DFT results

compound  space group  theory  unit-cell volume (Z = 2) [Å³]
CaCoS$_2$O$_8$  #12  HSE06  300.7